Simulation summary

Within r²SCAN, Y₇Zn (P4/mmm) is found to have a formation energy relative to the convex hull of 41 meV atom⁻¹, an E_coh per atom of 3.85 eV/atom, a density of states at the Fermi energy of 0.94 per eV per atom, a γ_band of 17.76 mJ/(mol K²) and a volumetric mass density of 4.64 g/cm³.